Calculations on MgPtTeO<sub>6</sub> (space group P-31c, no. 163) (at T = 600 K) with DFT (r2SCAN) yield a size of cubic forces relative to harmonic forces in per cent for classical thermal motion of 17, a Γ<sub>4ph</sub> as a percentage of Γ<sub>total</sub> for heat-carrying phonons of 8 and an off-diagonal contribution to lattice thermal conductivity in percent of 6. Calculations on La<sub>2</sub>MgPtO<sub>6</sub> (space group R-3, no. 148) (at T = 300 K) with DFT (r2SCAN) yield a size of cubic forces relative to harmonic forces in per cent for classical thermal motion of 15, a Γ<sub>4ph</sub> as a percentage of Γ<sub>total</sub> for heat-carrying phonons of 33 and an off-diagonal contribution to lattice thermal conductivity in percent of 25. With r2SCAN+rVV10, we obtain for CdGaSbS (space group R3m, no. 160) (at T = 600 K) a size of cubic forces relative to harmonic forces in per cent for classical thermal motion of 27, a Γ<sub>4ph</sub> as a percentage of Γ<sub>total</sub> for heat-carrying phonons of 30 and an off-diagonal contribution to lattice thermal conductivity in percent of 1. Calculations on rock-salt NaI (at T = 300 K) with r2SCAN+rVV10 yield a size of cubic forces relative to harmonic forces in per cent for classical thermal motion of 30, a Γ<sub>4ph</sub> as a percentage of Γ<sub>total</sub> for heat-carrying phonons of 32 and an off-diagonal contribution to lattice thermal conductivity in percent of 3. Calculations on Li<sub>4</sub>GeO<sub>4</sub> (space group Cmcm, no. 63) (at T = 600 K) with DFT (r2SCAN) yield a size of cubic forces relative to harmonic forces in per cent for classical thermal motion of 28, a Γ<sub>4ph</sub> as a percentage of Γ<sub>total</sub> for heat-carrying phonons of 11 and an off-diagonal contribution to lattice thermal conductivity in percent of 19. Calculations on Na<sub>5</sub>Ho<sub>4</sub>Si<sub>4</sub>O<sub>16</sub>F (space group I-4, no. 82) (at T = 300 K) with DFT (r2SCAN) yield a size of cubic forces relative to harmonic forces in per cent for classical thermal motion of 14 and an off-diagonal contribution to lattice thermal conductivity in percent of 29. With r2SCAN+U, we obtain for perovskite SmCrO<sub>3</sub> (at T = 600 K) a size of cubic forces relative to harmonic forces in per cent for classical thermal motion of 19, a Γ<sub>4ph</sub> as a percentage of Γ<sub>total</sub> for heat-carrying phonons of 10 and an off-diagonal contribution to lattice thermal conductivity in percent of 11. Calculations on GeSbSe (space group Pnna, no. 52) (at T = 600 K) with r2SCAN+rVV10 yield a size of cubic forces relative to harmonic forces in per cent for classical thermal motion of 24, a Γ<sub>4ph</sub> as a percentage of Γ<sub>total</sub> for heat-carrying phonons of 22 and an off-diagonal contribution to lattice thermal conductivity in percent of 12. Calculations on MgTi<sub>2</sub>O<sub>5</sub> (space group C2/c, no. 15) (at T = 600 K) with DFT (r2SCAN) yield a size of cubic forces relative to harmonic forces in per cent for classical thermal motion of 21, a Γ<sub>4ph</sub> as a percentage of Γ<sub>total</sub> for heat-carrying phonons of 11 and an off-diagonal contribution to lattice thermal conductivity in percent of 29. With DFT (r2SCAN), we obtain for CaCN<sub>2</sub> (space group R-3m, no. 166) (at T = 600 K) a size of cubic forces relative to harmonic forces in per cent for classical thermal motion of 23, a Γ<sub>4ph</sub> as a percentage of Γ<sub>total</sub> for heat-carrying phonons of 53 and an off-diagonal contribution to lattice thermal conductivity in percent of 6. Calculations on InNbTeO5(TeO3) (space group Pca21) (at 600 K) with DFT (r2SCAN) yield a size of cubic forces relative to harmonic forces in per cent for classical thermal motion of 20, a Γ<sub>4ph</sub> as a percentage of Γ<sub>total</sub> for heat-carrying phonons of 23 and an off-diagonal contribution to lattice thermal conductivity in percent of 63. Calculations on BaNi(SO<sub>4</sub>)<sub>2</sub> (space group C2/m, no. 12) (at T = 300 K) with r2SCAN+U yield a size of cubic forces relative to harmonic forces in per cent for classical thermal motion of 13. With DFT (r2SCAN), we obtain for KNaNbOF<sub>5</sub> (space group Pna2<sub>1</sub>, no. 33) (at T = 300 K) a size of cubic forces relative to harmonic forces in per cent for classical thermal motion of 20, a Γ<sub>4ph</sub> as a percentage of Γ<sub>total</sub> for heat-carrying phonons of 17 and an off-diagonal contribution to lattice thermal conductivity in percent of 44. Calculations on cubic Cr<sub>3</sub>B<sub>7</sub>O<sub>13</sub>Cl boracite (at T = 300 K) with r2SCAN+U yield a size of cubic forces relative to harmonic forces in per cent for classical thermal motion of 10, a Γ<sub>4ph</sub> as a percentage of Γ<sub>total</sub> for heat-carrying phonons of 15 and an off-diagonal contribution to lattice thermal conductivity in percent of 42. With r2SCAN+rVV10, we obtain for GeP<sub>2</sub>S<sub>6</sub> (space group R3, no. 146) (at T = 300 K) a size of cubic forces relative to harmonic forces in per cent for classical thermal motion of 15, a Γ<sub>4ph</sub> as a percentage of Γ<sub>total</sub> for heat-carrying phonons of 5 and an off-diagonal contribution to lattice thermal conductivity in percent of 2. With DFT (r2SCAN), we obtain for K2CaSi2O5(CO3) (space group P6322) (at 300 K) a size of cubic forces relative to harmonic forces in per cent for classical thermal motion of 14. With DFT (r2SCAN), we obtain for TiO<sub>2</sub>-II (at T = 600 K) a size of cubic forces relative to harmonic forces in per cent for classical thermal motion of 20, a Γ<sub>4ph</sub> as a percentage of Γ<sub>total</sub> for heat-carrying phonons of 13 and an off-diagonal contribution to lattice thermal conductivity in percent of 27. Calculations on MgAs2O6 (space group P63/mcm) (at 300 K) with DFT (r2SCAN) yield a size of cubic forces relative to harmonic forces in per cent for classical thermal motion of 11, a Γ<sub>4ph</sub> as a percentage of Γ<sub>total</sub> for heat-carrying phonons of 7 and an off-diagonal contribution to lattice thermal conductivity in percent of 3. With DFT (r2SCAN), we obtain for SrCa2WN4 (space group Pbca) (at 600 K) a size of cubic forces relative to harmonic forces in per cent for classical thermal motion of 19, a Γ<sub>4ph</sub> as a percentage of Γ<sub>total</sub> for heat-carrying phonons of 13 and an off-diagonal contribution to lattice thermal conductivity in percent of 40. With DFT (r2SCAN), we obtain for CsV<sub>3</sub>O<sub>8</sub> (space group P2<sub>1</sub>/m, no. 11) (at T = 300 K) a size of cubic forces relative to harmonic forces in per cent for classical thermal motion of 15, a Γ<sub>4ph</sub> as a percentage of Γ<sub>total</sub> for heat-carrying phonons of 9 and an off-diagonal contribution to lattice thermal conductivity in percent of 18. Calculations on PuBr3-type NdBr<sub>3</sub> (at T = 300 K) with r2SCAN+rVV10 yield a size of cubic forces relative to harmonic forces in per cent for classical thermal motion of 18, a Γ<sub>4ph</sub> as a percentage of Γ<sub>total</sub> for heat-carrying phonons of 8 and an off-diagonal contribution to lattice thermal conductivity in percent of 5. With r2SCAN+rVV10, we obtain for PtS<sub>2</sub> (space group R-3m, no. 166) (at T = 600 K) a size of cubic forces relative to harmonic forces in per cent for classical thermal motion of 18, a Γ<sub>4ph</sub> as a percentage of Γ<sub>total</sub> for heat-carrying phonons of 13 and an off-diagonal contribution to lattice thermal conductivity in percent of 0.00. With DFT (r2SCAN), we obtain for CaPdTe (space group P6<sub>3</sub>/mmc, no. 194) (at T = 300 K) a size of cubic forces relative to harmonic forces in per cent for classical thermal motion of 26, a Γ<sub>4ph</sub> as a percentage of Γ<sub>total</sub> for heat-carrying phonons of 25 and an off-diagonal contribution to lattice thermal conductivity in percent of 10. With DFT (r2SCAN), we obtain for LiNbO3-type LiOsO3 (space group R3c) (at 300 K) a size of cubic forces relative to harmonic forces in per cent for classical thermal motion of 16, a Γ<sub>4ph</sub> as a percentage of Γ<sub>total</sub> for heat-carrying phonons of 8 and an off-diagonal contribution to lattice thermal conductivity in percent of 2.